First-principles data

Calculations on InGeCrF6 (P3) (+1.5% uniaxial strain along [11-20]) with r2SCAN+rVV10 (remark: doubtful) yield a lowest zone-centre optic mode frequency (negative when imaginary) of 56.18 cm⁻¹.
With SevenNet-l3i5 (machine-learned potential), we obtain for NiAlGe (F-43m, No. 216) (under uniaxial strain of +2.4% in the [110] direction, other dimensions fixed) a lowest zone-centre optic mode frequency (negative when imaginary) of 177.1 cm⁻¹.
With rVV10, we obtain for ordered Nb0.5Ta0.5S1.5Te0.5 (P3m1, No. 156) (fixed NbVS3Te cell) a lowest zone-centre optic mode frequency (negative when imaginary) of 23.17 cm⁻¹.
With HSE06, we obtain for KHg2InSe4 (I222, No. 23) a lowest zone-centre optic mode frequency (negative when imaginary) of 30.13 cm⁻¹.
Calculations on Zn3Ga3Si2TaO14 (P321, No. 150) with PBEsol yield a lowest zone-centre optic mode frequency (negative when imaginary) of -109.0 cm⁻¹, a mean high-frequency relative permittivity of 4.098, a long-wavelength refractive index n_∞ averaged over polarisation directions of 2.024 and a double refraction (n_e − n_o) of 0.069.
Calculations on NbIrCo (P63/mmc) (+2.4% uniaxial strain along [11-20]) with PET-OMat-S (machine-learned potential) yield a lowest zone-centre optic mode frequency (negative when imaginary) of 84.43 cm⁻¹.
Calculations on C16H22O8 (P-1, No. 2) with PET-OMat-S+D3(BJ) (machine-learned potential) yield a lowest zone-centre optic mode frequency (negative when imaginary) of 58.30 cm⁻¹.
With r2SCAN+rVV10, we obtain for Ti3S2Te4 (P3m1, No. 156) a lowest zone-centre optic mode frequency (negative when imaginary) of 20.36 cm⁻¹.
Calculations on ordered Sn0.5Ge0.5O2 (I-4m2, No. 119) (biaxial ε_∥ = +1%, (001) plane) with r2SCAN yield a lowest zone-centre optic mode frequency (negative when imaginary) of 139.0 cm⁻¹, an average lattice thermal conductivity at 300 K of 12.32 W/m·K, a κ_ph(300 K) perpendicular to the c axis of 12.98 W/m·K, a c-axis lattice thermal conductivity at 300 K of 11.01 W/m·K and a Tr(κ_L)/3 at 300 K with zero isotopic mass variance of 12.48 W/m·K.
With HSEsol, we obtain for KScTe2 (P63/mmc, No. 194) a lowest zone-centre optic mode frequency (negative when imaginary) of 31.84 cm⁻¹.
Calculations on CaMgGa3 (I-4m2, No. 119) with HSE12 yield a lowest zone-centre optic mode frequency (negative when imaginary) of 95.27 cm⁻¹.
Calculations on TiGe2 (I4/mmm) (on the lattice of MoGe2) with HSE06 yield a lowest zone-centre optic mode frequency (negative when imaginary) of 151.4 cm⁻¹.
Calculations on W2IrCo (P4/mmm, No. 123) with PET-OMat-S (machine-learned potential) yield a lowest zone-centre optic mode frequency (negative when imaginary) of 109.8 cm⁻¹.
With r2SCAN, we obtain for KCs2BP2 (I4/mmm) a lowest zone-centre optic mode frequency (negative when imaginary) of -58.84 cm⁻¹.
Calculations on GeSi6C (P3m1) (on the lattice of SnSi6C) with PET-OMat-S (machine-learned potential) yield a lowest zone-centre optic mode frequency (negative when imaginary) of 80.62 cm⁻¹.
Calculations on Ba2As (I4/mmm, No. 139) with HSE06 yield a lowest zone-centre optic mode frequency (negative when imaginary) of -41.33 cm⁻¹.
With r2SCAN, we obtain for Ta2Co3Cu (R-3m, No. 166) (remark: doubtful: the cells may be in different spin or electronic states, so their differences needn't come from the stated change) a lowest zone-centre optic mode frequency (negative when imaginary) of -74.84 cm⁻¹.
Calculations on Ag4Pd4Ge (I4/mmm) (on the lattice of Cu4Ag4Ge) with r2SCAN yield a lowest zone-centre optic mode frequency (negative when imaginary) of 98.73 cm⁻¹.
Calculations on Ca2Ag2Al (Immm, No. 71) with HSE12s yield a lowest zone-centre optic mode frequency (negative when imaginary) of 83.66 cm⁻¹.
Calculations on MnPd5 (P4/mmm) with PBEsol (remark: not the ground state) yield a lowest zone-centre optic mode frequency (negative when imaginary) of 74.48 cm⁻¹.
With rVV10, we obtain for CdHgSe2 (R3m) a lowest zone-centre optic mode frequency (negative when imaginary) of 16.22 cm⁻¹.
Calculations on HfTi2O (Cmmm, No. 65) with r2SCAN yield a lowest zone-centre optic mode frequency (negative when imaginary) of 155.7 cm⁻¹.
With MACE-MPA-0 (machine-learned potential), we obtain for MnNi5 (Cmmm, No. 65) (applied [100]–[010] shear of +2.25%) a lowest zone-centre optic mode frequency (negative when imaginary) of 159.1 cm⁻¹.
With PBEsol, we obtain for ScZrCoZn (P4mm) (+3% shear strain between [001] and [100]) a lowest zone-centre optic mode frequency (negative when imaginary) of 122.1 cm⁻¹.